Computed values

At the r2SCAN+rVV10 level, I7Rb4Te (space group C2/m, No. 12) shows an average volume per atom of 48.0 Å^3/atom.